Computed values

Mg2IrO4 [P2/m]
functional: HSE06 hybrid DFT
largest spin moment on one atom: 0.512 μB

Hf7TiO16 [No. 2]
functional: r2SCAN meta-GGA
static dielectric constant: 20.4

SrLu2S4 [No. 62]
functional: HSE06+D3
formation energy: -2.44 eV per atom

Ru5Rh4 [I4/mmm]
functional: r2SCAN meta-GGA
absorption of a small sphere in water (400 to 700 nm): 5.8 μm²/μm³
absorption of a small sphere in water (700 to 1350 nm): 1.5 μm²/μm³

Na2HBO2 [Cmcm]
functional: r2SCAN meta-GGA
electrons per atom (filled shells, H 1s): 1.1
band centre from the valence band top (filled shells, H 1s): -3.10 eV
electrons per atom (filled shells, B 2p): 1.4
band centre from the valence band top (filled shells, B 2p): -3.78 eV
electrons per atom (filled shells, O 2p): 5.1
band centre from the valence band top (filled shells, O 2p): -2.12 eV

RbAgC2 [No. 131], on the lattice of CsAgC2
functional: PET-OMAD-S (machine-learned potential)
elastic constant C44: 1.46 GPa
Poisson's ratio (Hill average): 0.302

Ba2Ca3Al3Ge4 [No. 189]
functional: r2SCAN meta-GGA
remark: metallic, and in good metals electrons carry most of the heat
bulk over shear modulus: 1.71
longitudinal sound speed: 4.47 km/s
transverse sound speed: 2.56 km/s
mean sound speed: 2.85 km/s
Debye temperature: 281 K
minimum lattice thermal conductivity: 0.59 W/(m K)

SrCaIn4O8 [No. 160]
functional: r2SCAN meta-GGA
bulk modulus: 128 GPa

ZnCdSb2P2 [No. 1]
functional: DFT (PBEsol)
theoretical band gap: 0.00 eV

PbCoTc2O8 [No. 12]
functional: r²SCAN+U
magnetisation: 0.062 T
spin polarisation at Fermi level: -100 %

CrMn2SbN [No. 123]
functional: r2SCAN meta-GGA
magnetic moment: 0.00 μB per atom

Fe7GaAl4 [No. 164]
functional: r2SCAN meta-GGA
magnetisation: 1.29 T

HfNb2N [P4/nmm]
functional: r2SCAN meta-GGA
lowest optical phonon at the zone centre (negative if imaginary): 69.85 cm⁻¹

La8SnBi5 (001) [No. 82], terminated by 2 La, with 2 Bi beneath and, on the other side, Sn-terminated, with 2 La beneath
functional: r²SCAN+rVV10
mean surface energy: 0.97 J/m²
mean tensile surface stress averaged over directions: 0.3 N/m

TiMn5Rh6 [No. 65]
functional: r2SCAN meta-GGA
resistivity times mean free path along worst axis: 14.8 ×10⁻¹⁶ Ω m²
spin polarisation of current: -9 %

ScNi9In2 [No. 166]
functional: r2SCAN meta-GGA
states at the Fermi level per eV per atom of its element (Sc 3d): 0.41
states at the Fermi level per eV per atom of its element (Ni 3d): 0.83
states at the Fermi level per eV per atom of its element (In 5s): 0.17
states at the Fermi level per eV per atom of its element (In 5p): 0.22